DFT results

the tetragonal FeNiBe2(101) surface [P4/mmm] was studied in r2SCAN meta-GGA, where its surface energy per unit area equals 2.68 J m-2.

The (331) surface of TiPdPb [F-43m] was studied in r2SCAN meta-GGA (remark: may be polar), where its surface energy per unit area equals 1.36 J m-2.

Within r2SCAN meta-GGA, the (12-32) surface of Sr3CaSi8 [R32] is found to have a surface energy per unit area of 0.85 J m-2.

Within r2SCAN meta-GGA, the tetragonal calcium wolframate(114) surface [I4_1/a] is found to have a surface energy per unit area of 0.68 J m-2.

Within r2SCAN+rVV10, the (001) surface of RbAlF4 [P4/mbm] is found to have a surface energy per unit area of 0.45 J m-2.

the orthorhombic ordered Cd0.75Zn0.25O(230) surface [Pmn2_1] was studied in r2SCAN meta-GGA, where its surface energy per unit area equals 0.98 J m-2.

Within r2SCAN meta-GGA, the monoclinic NaY7Ag2Si6As4(20-3) surface [Cm] is found to have a surface energy per unit area of 0.88 J m-2.

Within r2SCAN+rVV10, the (11-20) surface of K6CdTe4 [P63mc] is found to have a surface energy per unit area of 0.31 J m-2.